## Mn5Si3-type Y5Si3
DFT (r2SCAN) results
EPC constant λ: 0.30
share of the total EPC constant due to the three lowest-frequency phonon branches: 26 %
critical temperature for superconductivity: 0.00 K
Tc (anisotropic): 0.00 K
phonon-enhanced Sommerfeld coefficient: 13 mJ/(K² mol of formula units)
DOS at EF summed over both spin channels: 0.52 per eV per atom
expt.: Sommerfeld coefficient = 22.16 mJ/(mol K²) (low-temperature specific heat)